First-principles data

Within r2SCAN, quasi-harmonic to first order, at constant pressure, with the electrons' part, if any, YRuO4 (yttrium ruthenium oxide) in P21/c is found to have a r2SCAN isobaric heat capacity at 300 K of 115.8 J/(mol K).

zinc-blende CdTe was studied in r2SCAN+rVV10, quasi-harmonic to first order, at constant pressure, with the electrons' part, if any, where its r2SCAN isobaric heat capacity at 300 K equals 48.8 J/(mol K). As measured, it has a heat capacity of 49.2 J/(mol K) (cubic, 300 K).

Sc3Ir in Pnma was studied in r2SCAN, quasi-harmonic to first order, at constant pressure, with the electrons' part, if any, where its r2SCAN isobaric heat capacity at 300 K equals 98.0 J/(mol K).

Ca3(BO3)2 in Pnnm was studied in r2SCAN, quasi-harmonic to first order, at constant pressure, with the electrons' part, if any, where its r2SCAN isobaric heat capacity at 300 K equals 187 J/(mol K). Experiment gives Ca3(BO3)2 (R-3c) a heat capacity of 187.9 J/(mol K) (298 K).

Co2MnO5(OH) in Pmn21 was studied in r2SCAN, quasi-harmonic to first order, at constant pressure, with the electrons' part, if any, where its r2SCAN isobaric heat capacity at 300 K equals 157 J/(mol K).

TmMnGe in Pnma was studied in r2SCAN, quasi-harmonic to first order, at constant pressure, with the electrons' part, if any, where its r2SCAN isobaric heat capacity at 300 K equals 74.1 J/(mol K).

Within r2SCAN+rVV10, quasi-harmonic to first order, at constant pressure, with the electrons' part, if any, Ta3Te4Se2 in C2/m is found to have a r2SCAN isobaric heat capacity at 300 K of 221.4 J/(mol K).

Within r2SCAN, quasi-harmonic to first order, at constant pressure, with the electrons' part, if any, Y3Th6N8 (yttrium thorium nitride) in P-31m is found to have a r2SCAN isobaric heat capacity at 300 K of 386 J/(mol K).